Compound; Space group; System; Functional; Remark; Result; experiment
MoNb3Ta; P-1; (010)-oriented surface, 10.3 Å film; optPBE-vdW; doubtful: it includes the strain energy of another functional's geometry; γ_surf 2.52 J m⁻²; -
Hf2MoSi2; P4/mbm; -; r2SCAN; -; "ρ0λ 32.5 10⁻¹⁶ Ω m²; ρ0λ along the optimal transport axis 32.5 10⁻¹⁶ Ω m²; ρλ along the worst axis 32.6 10⁻¹⁶ Ω m²; degree of current spin polarization (negative when minority-spin dominated) 0.00 %"; -
Hf3Ni2RhGa3; P-62m; -; r2SCAN; -; density of states at the Fermi level with spin-orbit coupling 0.40 per eV per atom; -
I6K2Sn; P2_1/c; -; MACE-MPA-0 (machine-learned potential); -; ΔEf -1.02 eV per atom; -
EuNi2P4; Fddd; -; r2SCAN; -; "Eu 5d electron count per atom (filled states) 1.7; Eu 4f electron count per atom (filled states) 6.8; Eu 4f-band center vs. EF (occupied states) -0.47 eV; Ni 3d electron count per atom (filled states) 8.9; Ni 3d-band center vs. EF (occupied states) -2.55 eV; P 3p electron count per atom (filled states) 3.5"; -
SbTeI; C2/m; electrons; HSE06 + spin-orbit coupling; -; "Seebeck coefficient (1e+18 cm⁻³ doping, 900 K) -536 μV K⁻¹; Seebeck coefficient (1e+19 cm⁻³ doping, 900 K) -352 μV K⁻¹; Seebeck coefficient (1e+20 cm⁻³ doping, 900 K) -173 μV K⁻¹; Seebeck coefficient (1e+21 cm⁻³ doping, 900 K) -58 μV K⁻¹"; -
Al6Ca4O12Te; I-43m; temperature: 300, mass of: Te, mass: 32.0; Boltzmann equation in r2SCAN, with Te's mass set to 32; -; "average phonon linewidth-to-frequency ratio at room temperature from the r2SCAN Boltzmann transport equation with the mass of one element modified 2.90 %; wave-like tunneling fraction of the lattice thermal conductivity at room temperature from the Boltzmann transport equation in r2SCAN with the mass of one element altered 19.00 %; r2SCAN BTE 4ph share of heat-carrying phonon scattering at room temperature with mass substitution on one element 17.0 %; mean free path Λ50 at which the normalized cumulative κ_lat reaches 0.5 (r²SCAN BTE, one element's mass modified, T = 300 K) 7.8 nm"; -
Pd3Rb2Se4; Fddd; Pd-site vacancy (VPd), site 8a at 0.12 0.12 0.12, in the growth that favours it most; r2SCAN+rVV10 with HSE06 band edges; -; "charge-state +2 formation energy (EF at the VB maximum) 0.98 eV; charge-state +1 formation energy (EF at the VB maximum) 0.89 eV; charge-state 0 formation energy (EF at the VB maximum) 1.20 eV; charge-state -1 formation energy (EF at the VB maximum) 1.99 eV; charge-state -2 formation energy (EF at the VB maximum) 3.23 eV"; -
EuI4K2; Pbam; -; r2SCAN+rVV10; -; "average QTAIM charge of K 0.84 e; average QTAIM charge of Eu 1.48 e; average QTAIM charge of I -0.79 e"; -
Fe4Pd3Pt2; C2/m; -; r2SCAN; -; "average QTAIM charge of Fe 0.71 e; average QTAIM charge of Pd -0.38 e; average QTAIM charge of Pt -0.85 e"; -
Rb2PbCd2Se4; C2/m; -; r2SCAN; -; "frequency of the lowest Γ-point optical mode (negative values denote imaginary frequencies) 31.90 cm⁻¹; ⟨ε∞⟩ 5.624; directionally averaged long-wavelength refractive index 2.371"; -
AsCSb2Zr4; P-3m1; -; PBEsol; without LO-TO splitting; highest optical phonon frequency at Γ 461 cm⁻¹; -
PbGaAlS4; P4/nbm; -; HSE06; -; frequency of the lowest Γ-point optical mode (negative values denote imaginary frequencies) 19.24 cm⁻¹; -
OZn; R3m; -; r2SCAN; -; "electronic part of the relative permittivity (εel) 4.42; ionic dielectric constant 4.74; refractive index 2.10; linear birefringence 0.009; below-bandgap Fresnel reflectance 0.126; electronic polarizability αe 3.00 Å³ per formula unit"; "OZn (hexagonal, P63mc): size of the birefringence 0.016 (at 589 nm); OZn (wurtzite, P63mc): electronic permittivity 3.74; OZn (zincite, P63mc): refractive index 2.004 (at 589 nm)"
In4Pb; P-3m1; -; MACE-MPA-0 (machine-learned potential); -; "isotropic shear modulus μ (Hill approximation) 4.64 GPa; Hill Young's modulus EH 13.27 GPa; second-order elastic constant C11 39.39 GPa; second-order elastic constant C12 29.51 GPa; second-order elastic constant C13 26.61 GPa; second-order elastic constant C33 42.71 GPa"; -
Fe3Ni; Pm-3n; -; r2SCAN; -; "unscreened Drude plasma energy 5.91 eV; quasi-static Q_LSPR (−ε1/ε2) at 633 nm 0.30; solar absorptance of an opaque sample 35 %; daylight transmission at 10 nm thickness 18 %; avg. Im ε_inter for λ from 800 to 2500 nm 26"; -